Simulation summary

Compound & Symmetry & Functional & Result \\
\hline
CrNiPt6 & P4/mmm & r²SCAN & magnitude of m_s(Cr) with SOC 3.13 μB; magnitude of m_s(Ni) with SOC 1.00 μB \\
BiZnCoO5 & P21/c & r²SCAN+U & magnitude of m_s(Co) with SOC 2.86 μB \\
Mn3Pt & P-4m2 & r²SCAN & magnitude of m_s(Mn) with SOC 3.84 μB \\
Ac3Ni2MnO9 & P-3m1 & r²SCAN+U & magnitude of m_s(Ni) with SOC 1.44 μB; magnitude of m_s(Mn) with SOC 2.81 μB; spin contribution to the total magnetic moment with SOC 6.00 μB per formula unit \\
CeAuBr6 & C2/m & r²SCAN+rVV10 & magnitude of m_s(Ce) with SOC 0.17 μB; magnitude of m_s(Au) with SOC 0.30 μB \\
FrMnP & P4/nmm & r²SCAN+rVV10 & magnitude of m_s(Mn) with SOC 3.86 μB \\
CrTa3(PO4)6 & R3 & r²SCAN+U & magnitude of m_s(Cr) with SOC 2.43 μB; spin contribution to the total magnetic moment with SOC 3.00 μB per formula unit \\
Ta5MnRu4 & P4/mmm & r²SCAN & magnitude of m_s(Ru) with SOC 0.13 μB \\
CaNi2TeO6 & R3 & r²SCAN+U & magnitude of m_s(Ni) with SOC 1.68 μB \\
CsCrP2TeS6 & C2 & r²SCAN+rVV10 & magnitude of m_s(Cr) with SOC 2.72 μB \\
LiNpBr6 & R-3 & r²SCAN+rVV10 & magnitude of m_s(Np) with SOC 2.19 μB \\
Ti3Pt & Pm-3n & r²SCAN & magnitude of m_s(Ti) with SOC 0.39 μB; spin contribution to the total magnetic moment with SOC 0.49 μB per formula unit \\
CuAuF4 & I4/mcm & r²SCAN & magnitude of m_s(Cu) with SOC 0.30 μB; magnitude of m_s(Au) with SOC 0.19 μB \\
Rb3PuBr7 & Cm & r²SCAN+U & magnitude of m_s(Pu) with SOC 3.84 μB \\
Yb2CoIr3 & R-3m & r²SCAN & magnitude of m_s(Yb) with SOC 0.20 μB; magnitude of m_s(Co) with SOC 1.63 μB; magnitude of m_s(Ir) with SOC 0.14 μB; spin contribution to the total magnetic moment with SOC 2.19 μB per formula unit \\
V2AlSb3 & P-4m2 & r²SCAN & magnitude of m_s(V) with SOC 0.50 μB \\
Ba3Ce2PuO9 & P-3m1 & r²SCAN & magnitude of m_s(Pu) with SOC 3.30 μB; spin contribution to the total magnetic moment with SOC 3.83 μB per formula unit \\
USn3 & Pm-3m & r²SCAN & magnitude of m_s(U) with SOC 2.30 μB \\
NpH2Br6 & Pnnm & r²SCAN+rVV10 & magnitude of m_s(Np) with SOC 2.79 μB \\
LiCa2PuO6 & P21/c & r²SCAN & magnitude of m_s(Pu) with SOC 1.06 μB; spin contribution to the total magnetic moment with SOC 0.97 μB per formula unit \\
CsUSe2 & P63/mmc & r²SCAN+rVV10 & magnitude of m_s(U) with SOC 2.52 μB; spin contribution to the total magnetic moment with SOC 2.89 μB per formula unit \\
PuPO4 & P21/c & r²SCAN+U & magnitude of m_s(Pu) with SOC 4.35 μB \\
FeRh12Ir3 & P4/mmm & r²SCAN & magnitude of m_s(Fe) with SOC 3.39 μB \\
Fr2FeS2 & Ibam & r²SCAN+rVV10 & magnitude of m_s(Fe) with SOC 3.33 μB; spin contribution to the total magnetic moment with SOC 4.00 μB per formula unit \\
Ba2Sr6IrPd & Fm-3m & r²SCAN & magnitude of m_s(Ba) with SOC 0.16 μB; spin contribution to the total magnetic moment with SOC 1.33 μB per formula unit \\
CaPu4O12 & C2/m & r²SCAN+U & magnitude of m_s(O) with SOC 0.11 μB; spin contribution to the total magnetic moment with SOC 9.48 μB per formula unit \\
RbCdPuSe3 & Cmcm & r²SCAN+rVV10 & magnitude of m_s(Pu) with SOC 4.69 μB \\
ScPuF6 & Fm-3m & r²SCAN+U & magnitude of m_s(Pu) with SOC 4.24 μB; spin contribution to the total magnetic moment with SOC 4.85 μB per formula unit \\
ScHfFeNi & P4mm & r²SCAN & magnitude of m_s(Fe) with SOC 1.13 μB; magnitude of m_s(Ni) with SOC 0.19 μB \\
RbFe2I8 & C2/m & r²SCAN+U+rVV10 & magnitude of m_s(Fe) with SOC 3.75 μB \\
MnAgAu2 & P4/mmm & r²SCAN & magnitude of m_s(Mn) with SOC 4.19 μB; spin contribution to the total magnetic moment with SOC 4.37 μB per formula unit \\
TlMnSnBr6 & P312 & r²SCAN+U+rVV10 & magnitude of m_s(Mn) with SOC 4.54 μB; magnitude of m_s(Sn) with SOC 0.22 μB \\